1. tetragonal Ta5Si3(211)/tetragonal Ba2OTe(001) junction: r2SCAN+rVV10 (remark: this method failed a lab check: work of separation) separation work 0.881 J/m2
2. Ta3VMn4Co8 [Pm-3m]: CHGNet 0.3.0 (machine-learned potential) V/N 13 Å³/atom
3. tetragonal strontium platinum aluminum germanide Sr2Pt4Al3Ge [P-4m2, tetragonal]: r2SCAN ε1 at 633 nm -9.6, imaginary permittivity ε″ at 633 nm 18
4. monoclinic hafnium zirconium aluminum nitride Hf2Zr4Al3N3 [C2/c, monoclinic]: r2SCAN V/N 16 Å³/atom